Task: estimate the DFT (PBEsol) result for hexagonal lanthanum oxysulphide (at 8 GPa).
Answer: C13 103.5 GPa, C33 200.1 GPa, C44 79.38 GPa, Poisson's ratio ν$_{H}$ in the Hill approximation 0.316, isotropic aggregate V$_{P}$ 5.936 km/s and isotropic aggregate V$_{S}$ 3.077 km/s

Q: What does DFT (PBE) give for AlB2-type VB2 (space group P6/mmm) (at 15 GPa)?
A: The C13 is 168.9 GPa, the C33 is 566.2 GPa, the C44 is 266.6 GPa, the Poisson's ratio ν$_{H}$ in the Hill approximation is 0.183, the isotropic aggregate V$_{P}$ is 11.50 km/s and the isotropic aggregate V$_{S}$ is 7.163 km/s.

Task: estimate the DFT (PBEsol) result for Al$_{2}$AsSb (space group P-4m2, #115) (+0.75% biaxial strain in the (001) plane).
Answer: C13 44.97 GPa, C33 87.67 GPa, C44 42.77 GPa, strain energy per atom 0.820 meV per atom, average in-plane stress (tensile positive) 0.677 GPa and Poisson's ratio ν$_{H}$ in the Hill approximation 0.264

Task: estimate the r2SCAN meta-GGA result for Ti$_{2}$RuAl (space group P4/mmm, #123) (on the lattice of Ti2RuCu).
Answer: C13 174.4 GPa, C33 240.4 GPa, C44 99.70 GPa, Poisson's ratio ν$_{H}$ in the Hill approximation 0.331, isotropic aggregate V$_{P}$ 6.885 km/s and isotropic aggregate V$_{S}$ 3.457 km/s

Task: estimate the DFT (PBEsol) result for NaTiS2 (space group R-3m).
Answer: C13 39.96 GPa, C33 111.4 GPa, C44 40.79 GPa, Poisson's ratio ν$_{H}$ in the Hill approximation 0.242, isotropic aggregate V$_{P}$ 6.212 km/s and isotropic aggregate V$_{S}$ 3.625 km/s

Task: estimate the DFT (PBEsol) result for TiHfCP (space group P4/mmm, #123).
Answer: C13 57.22 GPa, C33 484.9 GPa, C44 89.08 GPa, orientationally averaged unscreened plasma frequency 5.183 eV, in-plane Drude plasma frequency 4.932 eV and Drude plasma energy ħω_p along the c axis 5.652 eV

Q: What does DFT (PBEsol) give for tr3-calcium disilicide?
A: The C13 is 25.51 GPa, the C33 is 136.2 GPa, the C44 is 46.08 GPa, the Poisson's ratio ν$_{H}$ in the Hill approximation is 0.205, the isotropic aggregate V$_{P}$ is 7.296 km/s and the isotropic aggregate V$_{S}$ is 4.445 km/s.

Task: estimate the r2SCAN meta-GGA result for InCu$_{2}$Sb (space group P-6m2, #187).
Answer: C13 50.41 GPa, C33 163.5 GPa, C44 48.46 GPa, orientationally averaged unscreened plasma frequency 6.810 eV, in-plane Drude plasma frequency 7.246 eV and Drude plasma energy ħω_p along the c axis 5.841 eV

Task: estimate the r2SCAN meta-GGA result for HfMoN (space group P3m1, #156).
Answer: C13 150.1 GPa, C33 446.6 GPa, C44 103.8 GPa, orientationally averaged unscreened plasma frequency 4.600 eV, in-plane Drude plasma frequency 4.482 eV and Drude plasma energy ħω_p along the c axis 4.829 eV

Q: What does DFT (PBEsol) give for InAl$_{3}$Sb$_{4}$ (space group R3m, #160)?
A: The C13 is 28.09 GPa, the C33 is 96.66 GPa, the C44 is 23.36 GPa, the Poisson's ratio ν$_{H}$ in the Hill approximation is 0.278, the hardness (Vickers, empirical estimate) is 3.996 GPa and the isotropic aggregate V$_{P}$ is 4.309 km/s.

Q: What does r2SCAN meta-GGA give for TaNbC2 (space group P-6m2)?
A: The C13 is 135.3 GPa, the C33 is 746.5 GPa, the C44 is 53.68 GPa, the orientationally averaged unscreened plasma frequency is 5.292 eV, the in-plane Drude plasma frequency is 5.726 eV and the Drude plasma energy ħω_p along the c axis is 4.295 eV.

Task: estimate the DFT (PBEsol) result for HfMoSi (space group P3m1, #156).
Answer: C13 136.2 GPa, C33 246.3 GPa, C44 81.04 GPa, orientationally averaged unscreened plasma frequency 4.281 eV, in-plane Drude plasma frequency 4.582 eV and Drude plasma energy ħω_p along the c axis 3.605 eV